DFT results

At the r2SCAN meta-GGA level, Zr4SiCN4 in R3m shows a unit cell volume (hexagonal axes, Z = 3) of 354.9 Å³.

According to r2SCAN meta-GGA, AgF<sub>3</sub>Zn in R-3 has a unit cell volume (hexagonal axes) of 412.5 Å³, a number of atoms in the cell of 30 and a volume per atom of 13.75 Å³.

At the CHGNet 0.3.0 (machine-learned potential) level, alpha-quartz O<sub>2</sub>Si shows a unit cell volume (9 atoms) of 124.4 Å³ and a volume per atom of 13.82 Å³.

According to r2SCAN meta-GGA, IrTa<sub>4</sub>W<sub>3</sub> in Pmmm has a unit cell volume (8 atoms) of 132.9 Å³.